Calculated properties

crystal & symmetry & system & experiment & method & remark & result \\
\hline
Al2SSe2 & Imm2 & - & - & hybrid DFT (HSE06) & - & calculated largest E_g near the Fermi energy 3.288 eV; calculated energy of the lowest unoccupied state relative to the highest occupied state 3.288 eV \\
rubidium strontium neptunium sulfide Rb2SrNpS4 & P2/m & - & - & r2SCAN+rVV10 shifted to the HSE06 gap & - & n_∞ 2.07; ion-clamped dielectric constant 4.28; RI at 589 nm 2.17; Δn (long-wavelength limit) 0.143; refractive-index anisotropy at 589 nm 0.191; E_onset (direct absorption, α = 1/μm) 2.67 eV \\
Ba(PF6)F & P-1 & native barium interstitial (Ba_i) & - & r2SCAN with HSE06 band edges & further charges may be stable & (0/2+) defect level above the top of the valence band 4.39 eV; (0/2+) defect level below the bottom of the conduction band 4.29 eV \\
iridium platinum germanide IrPtGe2 & Pmc21 & - & - & DFT (r2SCAN) & - & total DOS at the Fermi energy calculated with SOC 0.15 per eV per atom \\
TaNbZn & P4/nmm & - & - & DFT-PBEsol & - & minimum optical phonon frequency ω_min at the Γ point (imaginary modes negative) 48.83 cm^-1 \\
hexagonal LaGa2(10-12)/monoclinic NdSe2(100) & - & - & - & r2SCAN+rVV10 & - & smallest cross-interface atomic separation 3.18 angstrom; interface dipole barrier -2.24 eV \\
SrCa2In3Bi6 & C2/m & - & - & PET-MAD-S 1.6 (machine-learned potential) & - & bulk modulus B_0 35 GPa \\
La2Rh2Ga intermetallic & Cmce & - & - & DFT (r2SCAN) & - & modulus of rigidity 10.6 GPa; Young's modulus of elasticity 30.6 GPa; Poisson's ratio 0.44; ρ 8.34 g/cm3; bulk modulus under hydrostatic loading 77.1 GPa; Ranganathan–Ostoja-Starzewski anisotropy index 5.7 \\
Sr2NbVO6 & C2/m & - & - & r2SCAN+U & - & mean Bader effective charge Q_B of Sr 1.63 e; mean Bader effective charge Q_B of Nb 2.80 e; mean Bader effective charge Q_B of V 1.99 e; mean Bader effective charge Q_B of O -1.34 e \\
rubidium zirconium bromide Rb2ZrBr8 & C2/m & - & - & r2SCAN+rVV10 shifted to the HSE06 gap & - & E_onset (direct absorption, α = 10/μm) 3.46 eV; absorption coefficient at 589 nm from direct transitions 0.00 per μm; ideal PCE at 0.5 μm absorber thickness (direct transitions only) 2.4 % \\
europium nickel phosphide Eu2Ni12P7 & P-6 & - & - & DFT (r2SCAN) & - & Eu 5d orbital occupancy per atom 2.4; Eu 4f orbital occupancy per atom 6.7; barycentre of the filled part of the Eu 4f band referenced to the Fermi energy -0.39 eV; Ni 3d orbital occupancy per atom 8.8; barycentre of the filled part of the Ni 3d band referenced to the Fermi energy -2.38 eV; P 3p orbital occupancy per atom 3.8 \\
calcium iron molybdenum oxide Ca2FeMoO6 & C2/m & - & - & r2SCAN+U shifted to the HSE06 gap & - & calculated offset of the absorption onset above the band gap 0.18 eV; E_onset (direct absorption, α = 10/μm) 1.50 eV; absorption coefficient at 589 nm from direct transitions 0.67 per μm; ideal PCE at 0.5 μm absorber thickness (direct transitions only) 23.0 % \\
barium lanthanum cobalt oxide Ba2La2Co4O11 & P2/m & - & - & r2SCAN+U & - & largest local spin moment inside an integration sphere 2.60 μB \\
tantalum iron boride TaFeB3 & Cmcm & - & - & DFT (r2SCAN) & - & free-carrier plasma frequency 3.27 eV; Fermi velocity v_F (rms) 3.49 ×10⁵ m/s; ρ_0λ product 17.3 ×10⁻¹⁶ Ω m²; lowest free-carrier plasma energy 2.76 eV; maximum Drude plasma frequency 4.05 eV; ρ_0λ along the best axis 11.8 ×10⁻¹⁶ Ω m² \\
copper magnesium vanadium oxide Cu2MgV2O8 & C2/m & - & - & r2SCAN+U & - & V_zz(Cu) -16.4 ×10²¹ V/m²; quadrupole asymmetry parameter for copper 0.07; magnitude of the Cu quadrupole coupling constant 87.3 MHz; highest zero-field quadrupole resonance frequency of the Cu nuclei 43.7 MHz; V_zz(Mg) 0.83 ×10²¹ V/m²; quadrupole asymmetry parameter for magnesium 0.69 \\
copper metaborate & I-42d & - & density = 3.859 g/cm³ (tetragonal) & DFT (r2SCAN) & - & ρ 4.01 g/cm3; energy relative to competing phases -49 meV atom⁻¹; atomization energy per atom 6.04 eV/atom \\
Ba2SbO2Se2 & I4/mmm & - & - & DFT (r2SCAN) & - & V_zz(Se) 28.4 ×10²¹ V/m²; quadrupole asymmetry parameter for selenium 0.00 \\
Ba6V12O35(O2) & P1 & neutral V vacancy & - & DFT (r2SCAN) & - & M_tot(with vacancy) − M_tot(pristine) 1 μB \\
SiGe(100) with a Ni3Si overlayer & - & - & - & r2SCAN with HSE06 band edges & - & n-SBH 0.74 eV; p-SBH 0.29 eV \\
Ba2CaAl2Ge2 & Immm & - & - & DFT (r2SCAN) & - & reflectance (λ = 450 nm) 45 %; reflectance (λ = 550 nm) 44 %; reflectance (λ = 633 nm) 46 %; reflectance (λ = 650 nm) 45 % \\
BaSrGeSe4 & P21/m & - & - & r2SCAN+rVV10 & - & formation energy -1.56 eV/atom \\
a-Ti0.6B0.4O1.31N0.33–GaN interface & - & - & - & DFT (r2SCAN) & a learned potential made the glass & dielectric film density 2.770 g/cm3; ε_∞ of the gate dielectric 4.083 \\
CsScTeSe & R3m & - & - & r2SCAN+rVV10 & - & average electron effective mass 0.67 mₑ \\
copper scandium aluminum oxide Cu3Sc2AlO6 & P63/mcm & - & - & DFT (r2SCAN) & - & magnetization M 0.00 μ_B/atom \\